{"compound": "TaCuZn2", "space_group": "No. 99", "method": "HSE06", "unit cell volume [Å³]": 58.55, "number of formula units Z": 1, "volume per atom [Å³]": 14.64}
{"compound": "Al2Se3", "space_group": "No. 36", "method": "HSEsol", "conventional cell volume [Å³]": 462.2, "number of formula units Z": 4}
{"compound": "RbRhO2", "space_group": "No. 166", "method": "SevenNet-0 (machine-learned potential)", "cell volume V (hexagonal axes, 12 atoms) [Å³]": 172.3}
{"compound": "CuZr2N", "space_group": "No. 160", "method": "GGA-PBEsol", "unit cell volume (hexagonal axes, Z = 3) [Å³]": 180.6}